DFT results

Task: estimate the DFT (r2SCAN) result for cubic strontium nickel hydride Sr4Ni3H12 in Im-3m, no. 229.
Answer: volume of the unit cell 400.9 Å³ and number of formula units Z 2

Task: estimate the r2SCAN+rVV10 result for rhombohedral MoSn2SiO6 in R3, no. 146.
Answer: volume of the unit cell (hexagonal axes, Z = 3) 440.0 Å³ and volume per atom 14.67 Å³

Q: What does DFT (r2SCAN) give for Ca3Cu2O5 in Immm?
A: The volume of the unit cell is 241.7 Å³, the number of formula units Z is 2 and the volume per atom is 12.09 Å³.

Task: estimate the HSE06+D3 result for GdRh2Si2 in I4/mmm.
Answer: volume of the unit cell (Z = 2) 156.1 Å³ and volume per atom 15.61 Å³

Q: What does PET-MAD-S 1.6 (machine-learned potential) give for monoclinic Ge2Si3 in C2/m, no. 12?
A: The volume of the unit cell is 422.6 Å³ and the number of formula units Z is 4.

Task: estimate the DFT (PBEsol) result for cubic lanthanum yttrium nitride La3YN in Pm-3m, no. 221.
Answer: volume of the unit cell (Z = 1) 135.6 Å³

Task: estimate the DFT (r2SCAN) result for trigonal Li-Pt-Sn compound Li2Pt2Sn in P3m1, no. 156.
Answer: volume of the unit cell (Z = 1) 84.55 Å³

Q: What does DFT (r2SCAN) give for Sr7W4O19 in C2/m?
A: The volume of the unit cell (Z = 2) is 794.4 Å³.

Q: What does DFT (r2SCAN) give for orthorhombic Mg-Zn compound Mg2Zn in Pnma, no. 62?
A: The volume of the unit cell (Z = 4) is 229.1 Å³.

Task: estimate the hybrid DFT (HSE06) result for tetragonal SnGeSiO6 in P4_2nm, no. 102.
Answer: volume of the unit cell 172.6 Å³, number of formula units Z 2 and volume per atom 9.590 Å³

Task: estimate the HISS result for triclinic zinc metagermanate in P-1, no. 2.
Answer: volume of the unit cell (10 atoms) 137.7 Å³ and volume per atom 13.77 Å³

Task: estimate the r2SCAN+U+rVV10 result for CsCdCrCl6 in P312.
Answer: volume of the unit cell (Z = 1) 279.9 Å³

Q: What does LAK give for Cs2PdHgBr6 in I4/mmm?
A: The volume of the unit cell (Z = 2) is 720.6 Å³.

Q: What does hybrid DFT (HSE06) give for Ba6Zn2CdIn3 in Immm?
A: The volume of the unit cell is 907.8 Å³ and the number of formula units Z is 2.

Q: What does DFT (r2SCAN) give for trigonal Lu2O2Te in P-3m1, no. 164?
A: The volume of the unit cell is 89.90 Å³ and the number of atoms in the cell is 5.

Q: What does DFT (r2SCAN) give for tetragonal thorium neptunium silicide Th2NpSi2 in P4/mbm, no. 127?
A: The volume of the unit cell (10 atoms) is 252.7 Å³.